Crystal & Space group & Case & Functional & Result & experimental value \\
\hline
AuNiZr2 & P4mm & - & GGA-PBEsol & elastic stiffness coefficient c13 115.7 GPa; elastic stiffness coefficient c33 198.8 GPa; elastic stiffness coefficient c44 65.36 GPa; free-carrier plasma energy averaged over all directions 4.141 eV; basal-plane Drude plasma energy ħω_p 4.169 eV; intraband plasma frequency ω_p (E ∥ c) 4.083 eV & - \\
Eu & P6_3/mmc & - & HSE12s & elastic stiffness coefficient c13 1.95 GPa; elastic stiffness coefficient c33 29.20 GPa; elastic stiffness coefficient c44 3.99 GPa; maximum local spin moment 7.300 Bohr magnetons; Hill-averaged Poisson ratio 0.294; isotropic aggregate V_P 1.975 km s⁻¹ & Eu (Im-3m): longitudinal speed of sound = 1.931 km/s (293 K); Eu (bcc, Im-3m): ordered moment = 5.9 μB (for Eu, helicoidal structure), Poisson's ratio = 0.152 \\
AlAuHf & P-6m2 & - & GGA-PBEsol & elastic stiffness coefficient c13 98.97 GPa; elastic stiffness coefficient c33 184.7 GPa; elastic stiffness coefficient c44 76.19 GPa; free-carrier plasma energy averaged over all directions 4.538 eV; basal-plane Drude plasma energy ħω_p 3.916 eV; intraband plasma frequency ω_p (E ∥ c) 5.577 eV & - \\
CuNaC2 & P4/mmm & - & SG4 & elastic stiffness coefficient c13 3.20 GPa; elastic stiffness coefficient c33 452.7 GPa; elastic stiffness coefficient c44 3.25 GPa; Hill-averaged Poisson ratio 0.281 & - \\
PbInScCl6 & P312 & in the ScInPbBr6 lattice & GGA-PBEsol & elastic stiffness coefficient c13 2.64 GPa; elastic stiffness coefficient c33 6.63 GPa; elastic stiffness coefficient c44 2.33 GPa; Hill-averaged Poisson ratio 0.398 & - \\
VAs2 & I4/mmm & - & HSE06 & elastic stiffness coefficient c13 100.5 GPa; elastic stiffness coefficient c33 206.4 GPa; elastic stiffness coefficient c44 65.53 GPa; Hill-averaged Poisson ratio 0.269; isotropic aggregate V_P 5.725 km s⁻¹; transverse wave speed c_T in a polycrystalline solid 3.218 km s⁻¹ & - \\
Zn4CdSSe4 & I-4m2 & - & GGA-PBEsol & elastic stiffness coefficient c13 53.93 GPa; elastic stiffness coefficient c33 87.57 GPa; elastic stiffness coefficient c44 34.60 GPa; Hill-averaged Poisson ratio 0.323; isotropic aggregate V_P 4.333 km s⁻¹; transverse wave speed c_T in a polycrystalline solid 2.215 km s⁻¹ & - \\